DFT results

crystal & functional & E − E(R3m) [meV per atom] \\
\hline
post-aragonite SrCO$_{3}$ & DFT-r2SCAN & 54.08 \\